According to DFT-r2SCAN, Ag4AuZn3 [#25] has a ⟨q_Bader⟩(Ag) of -0.08 e, a ⟨q_Bader⟩(Au) of -0.43 e and a ⟨q_Bader⟩(Zn) of 0.25 e.
At the DFT-r2SCAN level, BaAu2In [#62] shows a ⟨q_Bader⟩(Ba) of 1.34 e, a ⟨q_Bader⟩(Au) of -0.88 e and a ⟨q_Bader⟩(In) of 0.43 e.
According to r2SCAN+U, MgMn5Cr(PO4)6 [#1] has a ⟨q_Bader⟩(Mg) of 1.78 e, a ⟨q_Bader⟩(Mn) of 1.82 e, a ⟨q_Bader⟩(Cr) of 2.00 e, a ⟨q_Bader⟩(P) of 3.89 e and a ⟨q_Bader⟩(O) of -1.51 e.
At the DFT-r2SCAN level, Sc2Ru5SiB2 [P4/mbm] shows a ⟨q_Bader⟩(Sc) of 1.58 e, a ⟨q_Bader⟩(Ru) of -0.56 e, a ⟨q_Bader⟩(Si) of 0.34 e and a ⟨q_Bader⟩(B) of -0.35 e.